Computed values

With DFT (r2SCAN), we obtain for Pd3Te2 [R32] a nearest neighbours (Pd–Te) of 2.68 Å.

With r2SCAN+U, we obtain for Cl6CsRb2U [No. 14] a nearest neighbours (U–Cl) of 2.76 Å, a nearest neighbours (Rb–Cl) of 3.29 Å and a nearest neighbours (Cs–Cl) of 3.33 Å.

Calculations on BrI3Ra2 [No. 12] with r2SCAN+rVV10 yield a nearest neighbours (Ra–Br) of 3.41 Å and a nearest neighbours (Ra–I) of 3.54 Å.

With DFT (r2SCAN), we obtain for CaAg3Rh4O12 [Im-3] a nearest neighbours (Rh–O) of 2.01 Å, a nearest neighbours (Ag–O) of 2.03 Å and a nearest neighbours (Ca–O) of 2.60 Å.